compound, space group, system, functional, remark, result
tetragonal Ti2RhSn, "P4/mmm, tetragonal", -, r²SCAN, -, reflectance (450 nm) 43 %; reflectance (550 nm) 54 %; reflectance (633 nm) 54 %; reflectance (650 nm) 54 %
tetragonal YSnGe2, "P4/mmm, tetragonal", -, r²SCAN, -, field gradient Vzz (Y) -2.25 ×10²¹ V/m²; field gradient's asymmetry (Y) 0.00; field gradient Vzz (Sn) 10.6 ×10²¹ V/m²; field gradient's asymmetry (Sn) 0.00; field gradient Vzz (Ge) 13.5 ×10²¹ V/m²; field gradient's asymmetry (Ge) 0.32
rhombohedral PdPt2Bi2, "R-3m, rhombohedral", +1% biaxial strain in the (0001) plane, r²SCAN, -, "density of states within about 0.2 eV of the Fermi level 0.407 states/eV per atom; energy relative to the unstrained cell 2.195 meV/atom; mean in-plane stress, positive in tension 1.599 GPa"
monoclinic CsPuSnCl6, "C2, monoclinic", -, r2SCAN+rVV10 shifted to the HSE06 gap, -, onset of direct absorption at 1 per μm 4.87 eV; computed onset above band gap 1.40 eV; onset of direct absorption at 10 per μm 6.02 eV; direct absorption at 589 nm 0.00 per μm; efficiency of an ideal solar cell 0.5 μm thick by direct absorption 0.2 %
monoclinic ordered Sn0.875Ge0.125AsSe, "P2, monoclinic", at 2 GPa, r2SCAN+D3(BJ), -, lowest optical phonon at the zone centre (negative if imaginary) 25.76 cm⁻¹
Ti3TcO, P4/mmm, (001) surface, r²SCAN, -, surface energy 1.6 J/m2
tetragonal Li2MgHfS4, "I-4m2, tetragonal", -, r²SCAN, -, formation energy -1.7 eV/atom
K3CmBr6, P21/c, -, r2SCAN+rVV10, -, volume 35 Å³/atom
monoclinic Ba2Sc2(B2O5)(BO3)2, "C2/c, monoclinic", -, HSE06, -, electronic permittivity 3.11; refractive index 1.76; birefringence 0.035; reflectance below the gap 0.076; electronic polarisability 23.1 Å³ per formula unit
tetragonal LiZnAsS4, "I-4, tetragonal", -, r²SCAN, -, nearest neighbours (As–S) 2.18 Å; nearest neighbours (Zn–S) 2.33 Å; nearest neighbours (Li–S) 2.44 Å
monoclinic TaV2C2, "C2/m, monoclinic", -, r²SCAN, -, density 9.16 g/cm³; energy above competing phases 32 meV/atom; cohesive energy 7.13 eV/atom; states at Fermi level 0.39 per eV per atom
ZnInNS, Pna21, -, r²SCAN, -, magnetic moment 0.0 μB/atom
cubic LaPd3(100) on cubic TbNiSb(100), -, -, r2SCAN+rVV10, this method failed a lab check: work of separation, work of separation 2.81 J/m²
cubanite (CuFe2S3), Pnma, -, r2SCAN and HSE06, -, highest polar longitudinal frequency 407 cm-1
monoclinic Y2IrSi2, "C2/m, monoclinic", -, r2SCAN+SOC, -, density of states within about 0.2 eV of the Fermi level 0.597 states/eV per atom
orthorhombic CdAlSbTe, "Pmn21, orthorhombic", temperature: 300, r2SCAN+rVV10, -, lattice thermal conductivity in its best direction at 300 K by the Boltzmann equation in r2SCAN 6.54 W/(m K); mean lattice thermal conductivity with one isotope of each element at 300 K by the Boltzmann equation in r2SCAN 5.39 W/(m K); share of the heat-carrying phonons' scattering that is by four-phonon collisions at 300 K by the Boltzmann equation in r2SCAN 18.4 %; free path beyond which half of the heat is carried at 300 K by the Boltzmann equation in r2SCAN 161.9 nm; lattice thermal conductivity along a at 300 K by the Boltzmann equation in r2SCAN 6.54 W/(m K); lattice thermal conductivity along b at 300 K by the Boltzmann equation in r2SCAN 4.29 W/(m K)
monoclinic C14H8Br2, "P21, monoclinic", -, r2SCAN+rVV10 shifted to the HSE06 gap, -, refractive index at 589 nm (along b) 1.76; refractive index at 589 nm (at 14° from a) 2.10; refractive index at 589 nm (at 10° from c) 2.39
orthorhombic HfAl2, "Cmmm, orthorhombic", -, optB86b-vdW, doubtful: it includes the strain energy of another functional's geometry, formation energy -0.4 eV/atom
CaMgZnAl, F-43m, at 6 GPa, r²SCAN, -, lowest optical phonon at the zone centre (negative if imaginary) 138.5 cm⁻¹
Ca2CoNi2, C2/m, -, r²SCAN, not the ground state, density of states within about 0.4 eV of the Fermi level 0.632 states/eV per atom; shear modulus (Hill average) 33.06 GPa; Young's modulus (Hill average) 85.42 GPa; highest zone-centre vibration of the computed cell 252.7 cm⁻¹; largest spin moment on one atom 1.847 μB; Poisson's ratio (Hill average) 0.292
tetragonal Sr4AsP2, "I-42d, tetragonal", -, r2SCAN+rVV10, -, colour CIELAB (L*) 52; colour CIELAB (a*) 1; colour CIELAB (b*) -20; colour CIELAB (C*) 20
monoclinic K2SeS4, "C2/c, monoclinic", temperature: 300, r²SCAN, -, lattice thermal conductivity along c at 300 K by the Boltzmann equation in r2SCAN 0.55 W/(m K)
monoclinic CaGeSe2, "Pm, monoclinic", -, r2SCAN+rVV10, -, shear modulus 23.3 GPa; Young's modulus 59.4 GPa; Poisson ratio 0.27; density 4.49 g/cm³; hydrostatic bulk modulus 43.0 GPa; universal anisotropy index 2.1
trigonal ordered ZnSe0.5S0.5, "P3m1, trigonal", "point defect Se_Zn, site 1b at 1/3 2/3 0.48", r2SCAN with HSE06 band edges, further charges may be stable, unpaired electrons (charge +2) 0.00; unpaired electrons (charge +1) 1; unpaired electrons (charge 0) 0.00; unpaired electrons (charge -2) 0.00